Simulation summary

Q: What does HSE06 + SOC give for the junction between In0.1875Al0.8125As0.625Sb0.375 and AlAs1−xSbx (x = 0.6875), coherently strained to (001)-oriented AlAs0.375Sb0.625?
A: The conduction band offset ΔE_c (positive if lower in In0.1875Al0.8125As0.625Sb0.375) is 0.053 eV, the valence band offset ΔE_v (positive if lower in AlAs0.3125Sb0.6875) is -0.124 eV, the theoretical band gap of In0.1875Al0.8125As0.625Sb0.375 is 1.546 eV and the theoretical band gap of AlAs0.3125Sb0.6875 is 1.475 eV.

Q: What does HSE06 + SOC give for the junction between In0.1875Al0.375Ga0.4375N and GaN, coherently strained to (0001)-oriented ZnO?
A: The conduction band offset ΔE_c (positive if lower in In0.1875Al0.375Ga0.4375N) is 0.040 eV, the theoretical band gap of In0.1875Al0.375Ga0.4375N is 3.158 eV and the theoretical band gap of GaN is 3.036 eV.

Task: estimate the HSE06 + SOC result for the junction between InxGa1−xP (x = 0.6875) and InxAl1−xAs (x = 0.25), coherently strained to (001)-oriented GaAs.
Answer: conduction band offset ΔE_c (positive if lower in In0.6875Ga0.3125P) 0.226 eV, valence band offset ΔE_v (positive if lower in In0.25Al0.75As) -0.106 eV, theoretical band gap of In0.6875Ga0.3125P 1.670 eV and theoretical band gap of In0.25Al0.75As 1.791 eV

Q: What does HSE06 + SOC give for the junction between Si1−xGex (x = 0.9375) and Si, coherently strained to (110)-oriented Si?
A: The conduction band offset ΔE_c (positive if lower in Si0.0625Ge0.9375) is -0.139 eV, the valence band offset ΔE_v (positive if lower in Si) is 1.005 eV, the theoretical band gap of Si0.0625Ge0.9375 is 0.257 eV and the theoretical band gap of Si is 1.123 eV.

Task: estimate the HSE06 + SOC result for In0.25Ga0.75As0.625Sb0.375/GaP0.0625Sb0.9375 on GaP0.0625Sb0.9375(001).
Answer: conduction band offset ΔE_c (positive if lower in In0.25Ga0.75As0.625Sb0.375) 0.525 eV, valence band offset ΔE_v (positive if lower in GaP0.0625Sb0.9375) -0.118 eV, theoretical band gap of In0.25Ga0.75As0.625Sb0.375 0.208 eV and theoretical band gap of GaP0.0625Sb0.9375 0.616 eV

Task: estimate the HSE06 + SOC result for the junction between GaP1−xSbx (x = 0.625) and InAs1−xPx (x = 0.75), coherently strained to (110)-oriented InP.
Answer: conduction band offset ΔE_c (positive if lower in GaP0.375Sb0.625) -0.474 eV, valence band offset ΔE_v (positive if lower in InAs0.25P0.75) 0.648 eV, theoretical band gap of GaP0.375Sb0.625 0.940 eV and theoretical band gap of InAs0.25P0.75 1.114 eV

Q: What does HSE06 + SOC give for Al0.1875Ga0.8125N/In0.125Al0.875N on Al0.1875Ga0.8125N(10−10)?
A: The conduction band offset ΔE_c (positive if lower in Al0.1875Ga0.8125N) is 0.316 eV, the theoretical band gap of Al0.1875Ga0.8125N is 3.62 eV and the theoretical band gap of In0.125Al0.875N is 4.25 eV.

Task: estimate the HSE06 + SOC result for ZnS0.375Se0.625/Hg0.3125Zn0.6875S on Hg0.3125Zn0.6875S(001).
Answer: conduction band offset ΔE_c (positive if lower in ZnS0.375Se0.625) -0.733 eV, valence band offset ΔE_v (positive if lower in Hg0.3125Zn0.6875S) 0.211 eV, theoretical band gap of ZnS0.375Se0.625 2.625 eV and theoretical band gap of Hg0.3125Zn0.6875S 2.103 eV

Task: estimate the HSE06 + SOC result for In0.625Al0.375As/In0.6875Ga0.3125As0.1875P0.8125 on InP(001).
Answer: conduction band offset ΔE_c (positive if lower in In0.625Al0.375As) -0.0681 eV, valence band offset ΔE_v (positive if lower in In0.6875Ga0.3125As0.1875P0.8125) 0.103 eV, theoretical band gap of In0.625Al0.375As 1.15 eV and theoretical band gap of In0.6875Ga0.3125As0.1875P0.8125 1.18 eV

Q: What does HSE06 + SOC give for GaP/In0.125Ga0.875P on GaP(001)?
A: The conduction band offset ΔE_c (positive if lower in GaP) is -0.037 eV, the valence band offset ΔE_v (positive if lower in In0.125Ga0.875P) is -0.076 eV, the theoretical band gap of GaP is 2.218 eV and the theoretical band gap of In0.125Ga0.875P is 2.106 eV.

Task: estimate the HSE06 + SOC result for GaSb/InAs0.5625Sb0.4375 on GaSb(001) (remark: a layer has next to no gap).
Answer: conduction band offset ΔE_c (positive if lower in GaSb) -0.681 eV, valence band offset ΔE_v (positive if lower in InAs0.5625Sb0.4375) 0.131 eV, theoretical band gap of GaSb 0.589 eV and theoretical band gap of InAs0.5625Sb0.4375 0.039 eV

Task: estimate the HSE06 + SOC result for the junction between InxGa1−xP (x = 0.3125) and In0.625Ga0.375As0.75P0.25, coherently strained to (001)-oriented AlP0.5625Sb0.4375.
Answer: conduction band offset ΔE_c (positive if lower in In0.3125Ga0.6875P) -0.558 eV, valence band offset ΔE_v (positive if lower in In0.625Ga0.375As0.75P0.25) -0.266 eV, theoretical band gap of In0.3125Ga0.6875P 1.645 eV and theoretical band gap of In0.625Ga0.375As0.75P0.25 0.821 eV